* O1-NiO2 (space group P-3m1), at 300 K: r²SCAN+U+rVV10 a-axis κ$_{ph}$ within one 100 nm crystallite 140 W/(m K), intragrain lattice thermal conductivity along b for a grain size of 100 nm 140 W/(m K), c-axis lattice thermal conductivity of a single 100 nm grain 2.3 W/(m K)
* NiMgF$_4$ (space group I4$_1$md), T = 300 K: r²SCAN+U a-axis κ$_{ph}$ within one 100 nm crystallite 9.0 W/(m K), intragrain lattice thermal conductivity along b for a grain size of 100 nm 9.0 W/(m K), c-axis lattice thermal conductivity of a single 100 nm grain 12 W/(m K)
* Be$_2$Na$_4$K$_2$O$_5$ (space group P4$_2$/mnm), T = 300 K: r²SCAN a-axis κ$_{ph}$ within one 100 nm crystallite 3.1 W/(m K), intragrain lattice thermal conductivity along b for a grain size of 100 nm 3.1 W/(m K), c-axis lattice thermal conductivity of a single 100 nm grain 1.5 W/(m K)
* MoWSe$_3$S (space group P3m1), T = 600 K: r²SCAN+rVV10 a-axis κ$_{ph}$ within one 100 nm crystallite 18 W/(m K), intragrain lattice thermal conductivity along b for a grain size of 100 nm 18 W/(m K), c-axis lattice thermal conductivity of a single 100 nm grain 0.30 W/(m K)
* SnZnAg$_2$Te$_3$S (space group Cm), T = 300 K: r²SCAN+rVV10 a-axis κ$_{ph}$ within one 100 nm crystallite 0.90 W/(m K), intragrain lattice thermal conductivity along b for a grain size of 100 nm 0.76 W/(m K), c-axis lattice thermal conductivity of a single 100 nm grain 0.63 W/(m K)
* monoclinic ZrO2 (space group P21/c), at 300 K: r²SCAN a-axis κ$_{ph}$ within one 100 nm crystallite 7.1 W/(m K), intragrain lattice thermal conductivity along b for a grain size of 100 nm 8.5 W/(m K), c-axis lattice thermal conductivity of a single 100 nm grain 6.8 W/(m K)
* Y$_2$TeSe$_2$ (space group Immm), T = 300 K: r²SCAN+rVV10 a-axis κ$_{ph}$ within one 100 nm crystallite 3.8 W/(m K), intragrain lattice thermal conductivity along b for a grain size of 100 nm 4.2 W/(m K), c-axis lattice thermal conductivity of a single 100 nm grain 1.8 W/(m K)
* β-UNiO$_4$, T = 600 K: r²SCAN+U a-axis κ$_{ph}$ within one 100 nm crystallite 3.5 W/(m K), intragrain lattice thermal conductivity along b for a grain size of 100 nm 3.1 W/(m K), c-axis lattice thermal conductivity of a single 100 nm grain 2.4 W/(m K)
* MgCaF$_4$ (space group C2/c), T = 300 K: r²SCAN a-axis κ$_{ph}$ within one 100 nm crystallite 4.1 W/(m K), intragrain lattice thermal conductivity along b for a grain size of 100 nm 2.9 W/(m K), c-axis lattice thermal conductivity of a single 100 nm grain 4.0 W/(m K)
* FeCa$_4$O$_5$ (space group C2/m), T = 300 K: r²SCAN+U a-axis κ$_{ph}$ within one 100 nm crystallite 4.1 W/(m K), intragrain lattice thermal conductivity along b for a grain size of 100 nm 4.0 W/(m K), c-axis lattice thermal conductivity of a single 100 nm grain 4.2 W/(m K)
* rhombohedral La2NiMnO6 (space group R-3), at 300 K: r²SCAN+U a-axis κ$_{ph}$ within one 100 nm crystallite 2.2 W/(m K), intragrain lattice thermal conductivity along b for a grain size of 100 nm 2.2 W/(m K), c-axis lattice thermal conductivity of a single 100 nm grain 2.6 W/(m K)
* orthorhombic BaSrZnP2 (space group Cmc21), at T = 600 K: r²SCAN+rVV10 a-axis κ$_{ph}$ within one 100 nm crystallite 1.0 W/(m K), intragrain lattice thermal conductivity along b for a grain size of 100 nm 0.54 W/(m K), c-axis lattice thermal conductivity of a single 100 nm grain 0.69 W/(m K)
* Na2CuF4 (space group P21/c), at 300 K: r²SCAN a-axis κ$_{ph}$ within one 100 nm crystallite 2.2 W/(m K), intragrain lattice thermal conductivity along b for a grain size of 100 nm 1.9 W/(m K), c-axis lattice thermal conductivity of a single 100 nm grain 1.9 W/(m K)
* EuTiO3Cl (space group C2/m), at 600 K: r²SCAN a-axis κ$_{ph}$ within one 100 nm crystallite 1.8 W/(m K), intragrain lattice thermal conductivity along b for a grain size of 100 nm 2.7 W/(m K), c-axis lattice thermal conductivity of a single 100 nm grain 1.0 W/(m K)
* diindium pentatelluride (space group I4/m), T = 600 K: r²SCAN+rVV10 a-axis κ$_{ph}$ within one 100 nm crystallite 0.77 W/(m K), intragrain lattice thermal conductivity along b for a grain size of 100 nm 0.77 W/(m K), c-axis lattice thermal conductivity of a single 100 nm grain 1.1 W/(m K)
* SnIn$_2$TeO$_8$ (space group Cmmm), T = 600 K: r²SCAN a-axis κ$_{ph}$ within one 100 nm crystallite 8.0 W/(m K), intragrain lattice thermal conductivity along b for a grain size of 100 nm 4.5 W/(m K), c-axis lattice thermal conductivity of a single 100 nm grain 8.2 W/(m K)
* BaSb (space group P-62m), T = 300 K: r²SCAN+rVV10 a-axis κ$_{ph}$ within one 100 nm crystallite 1.5 W/(m K), intragrain lattice thermal conductivity along b for a grain size of 100 nm 1.5 W/(m K), c-axis lattice thermal conductivity of a single 100 nm grain 1.6 W/(m K)
* TaFe$_2$Te$_3$ (space group P2$_1$/m), T = 600 K: r²SCAN+rVV10 (remark: metallic, and in good metals electrons carry most of the heat; the lattice part leaves out scattering by electrons, so may be too high) a-axis κ$_{ph}$ within one 100 nm crystallite 0.51 W/(m K), intragrain lattice thermal conductivity along b for a grain size of 100 nm 1.5 W/(m K), c-axis lattice thermal conductivity of a single 100 nm grain 0.85 W/(m K)
* SnMn$_2$CaO$_6$ (space group R3), T = 600 K: r²SCAN+U a-axis κ$_{ph}$ within one 100 nm crystallite 3.1 W/(m K), intragrain lattice thermal conductivity along b for a grain size of 100 nm 3.1 W/(m K), c-axis lattice thermal conductivity of a single 100 nm grain 2.4 W/(m K)
* Ca2FeTaO6 (space group P21/c), at 600 K: r²SCAN+U a-axis κ$_{ph}$ within one 100 nm crystallite 2.5 W/(m K), intragrain lattice thermal conductivity along b for a grain size of 100 nm 2.4 W/(m K), c-axis lattice thermal conductivity of a single 100 nm grain 2.5 W/(m K)
* Ba$_2$YbB$_2$O$_6$Cl (space group P2$_1$/m), T = 600 K: r²SCAN a-axis κ$_{ph}$ within one 100 nm crystallite 1.0 W/(m K), intragrain lattice thermal conductivity along b for a grain size of 100 nm 1.0 W/(m K), c-axis lattice thermal conductivity of a single 100 nm grain 0.70 W/(m K)
* MoSr$_3$O$_6$ (space group R-3), T = 300 K: r²SCAN a-axis κ$_{ph}$ within one 100 nm crystallite 3.3 W/(m K), intragrain lattice thermal conductivity along b for a grain size of 100 nm 3.3 W/(m K), c-axis lattice thermal conductivity of a single 100 nm grain 2.7 W/(m K)
* AgAsSeO$_6$ (space group P312), T = 600 K: r²SCAN a-axis κ$_{ph}$ within one 100 nm crystallite 3.9 W/(m K), intragrain lattice thermal conductivity along b for a grain size of 100 nm 3.9 W/(m K), c-axis lattice thermal conductivity of a single 100 nm grain 0.72 W/(m K)
* KPrS$_2$O$_8$ (space group P-1), T = 600 K: r²SCAN a-axis κ$_{ph}$ within one 100 nm crystallite 0.87 W/(m K), intragrain lattice thermal conductivity along b for a grain size of 100 nm 0.86 W/(m K), c-axis lattice thermal conductivity of a single 100 nm grain 0.75 W/(m K)
* VCu$_3$Se$_2$S$_2$ (space group Cmm2), T = 600 K: r²SCAN a-axis κ$_{ph}$ within one 100 nm crystallite 2.3 W/(m K), intragrain lattice thermal conductivity along b for a grain size of 100 nm 2.3 W/(m K), c-axis lattice thermal conductivity of a single 100 nm grain 2.2 W/(m K)
* Mg$_5$BaSi$_3$ (space group Cmcm), T = 600 K: r²SCAN a-axis κ$_{ph}$ within one 100 nm crystallite 1.2 W/(m K), intragrain lattice thermal conductivity along b for a grain size of 100 nm 0.89 W/(m K), c-axis lattice thermal conductivity of a single 100 nm grain 0.90 W/(m K)
* SnMnTeO$_6$ (space group P321), T = 600 K: r²SCAN+U a-axis κ$_{ph}$ within one 100 nm crystallite 2.8 W/(m K), intragrain lattice thermal conductivity along b for a grain size of 100 nm 2.8 W/(m K), c-axis lattice thermal conductivity of a single 100 nm grain 2.7 W/(m K)
* Mn$_3$Rb$_2$Se$_4$ (space group Ibam), T = 300 K: r²SCAN+rVV10 a-axis κ$_{ph}$ within one 100 nm crystallite 1.4 W/(m K), intragrain lattice thermal conductivity along b for a grain size of 100 nm 1.3 W/(m K), c-axis lattice thermal conductivity of a single 100 nm grain 0.82 W/(m K)
* BiAlNi$_2$Zr$_2$ (space group I-42d), T = 600 K: r²SCAN a-axis κ$_{ph}$ within one 100 nm crystallite 3.2 W/(m K), intragrain lattice thermal conductivity along b for a grain size of 100 nm 3.2 W/(m K), c-axis lattice thermal conductivity of a single 100 nm grain 2.5 W/(m K)
* scheelite-type silver pertechnetate, T = 300 K: r²SCAN a-axis κ$_{ph}$ within one 100 nm crystallite 0.93 W/(m K), intragrain lattice thermal conductivity along b for a grain size of 100 nm 0.93 W/(m K), c-axis lattice thermal conductivity of a single 100 nm grain 0.80 W/(m K)
* CdCu$_2$GeTe$_2$Se$_2$ (space group Fmm2), T = 300 K: r²SCAN+rVV10 a-axis κ$_{ph}$ within one 100 nm crystallite 2.2 W/(m K), intragrain lattice thermal conductivity along b for a grain size of 100 nm 2.0 W/(m K), c-axis lattice thermal conductivity of a single 100 nm grain 1.5 W/(m K)
* GaPdZnO$_4$ (space group C2/m), T = 600 K: r²SCAN a-axis κ$_{ph}$ within one 100 nm crystallite 3.6 W/(m K), intragrain lattice thermal conductivity along b for a grain size of 100 nm 3.0 W/(m K), c-axis lattice thermal conductivity of a single 100 nm grain 3.3 W/(m K)